{"compound": "Ca2Ag3", "space_group": "Cmce", "method": "r²SCAN", "daylight through a 10 nm film [%]": 48, "width of hyperbolic range [eV]": 0.00, "mean interband ε2 from 800 to 2500 nm": 34}
{"compound": "Ba3Ag", "space_group": "Immm", "method": "r²SCAN", "daylight through a 10 nm film [%]": 48, "width of hyperbolic range [eV]": 0.00, "mean interband ε2 from 800 to 2500 nm": 24}
{"compound": "YScS2", "space_group": "R-3m", "method": "r²SCAN", "daylight through a 10 nm film [%]": 77, "width of hyperbolic range [eV]": 0.00, "mean interband ε2 from 800 to 2500 nm": 4.0}
{"compound": "BiReO4", "space_group": "Cmcm", "method": "r²SCAN", "daylight through a 10 nm film [%]": 69, "width of hyperbolic range [eV]": 0.90, "mean interband ε2 from 800 to 2500 nm": 7.2}
{"compound": "ZrAt2Cl", "space_group": "Cmcm", "method": "r2SCAN+rVV10", "daylight through a 10 nm film [%]": 86, "width of hyperbolic range [eV]": 1.22, "mean interband ε2 from 800 to 2500 nm": 0.90}
{"compound": "LiZrSe2", "space_group": "P-3m1", "method": "r²SCAN", "daylight through a 10 nm film [%]": 55, "width of hyperbolic range [eV]": 0.89, "mean interband ε2 from 800 to 2500 nm": 1.1}
{"compound": "BaAgTe2", "space_group": "P4/nmm", "method": "r2SCAN+rVV10", "daylight through a 10 nm film [%]": 77, "width of hyperbolic range [eV]": 1.41, "mean interband ε2 from 800 to 2500 nm": 0.52}
{"compound": "Sr3YB24", "space_group": "Pmmm", "method": "r²SCAN", "daylight through a 10 nm film [%]": 75, "width of hyperbolic range [eV]": 0.17, "mean interband ε2 from 800 to 2500 nm": 5.2}
{"compound": "Ca5Ag2Al", "space_group": "I4/mcm", "method": "r²SCAN", "daylight through a 10 nm film [%]": 44, "width of hyperbolic range [eV]": 0.00, "mean interband ε2 from 800 to 2500 nm": 38}
{"compound": "NiPdF2", "space_group": "R-3m", "method": "r2SCAN+U+rVV10", "daylight through a 10 nm film [%]": 71, "width of hyperbolic range [eV]": 0.68, "mean interband ε2 from 800 to 2500 nm": 13}
{"compound": "Ni3ZnSi2", "space_group": "P6/mmm", "method": "r²SCAN", "daylight through a 10 nm film [%]": 29, "width of hyperbolic range [eV]": 0.00, "mean interband ε2 from 800 to 2500 nm": 24}
{"compound": "SrY2S3", "space_group": "Immm", "method": "r²SCAN", "daylight through a 10 nm film [%]": 88, "width of hyperbolic range [eV]": 0.00, "mean interband ε2 from 800 to 2500 nm": 7.4}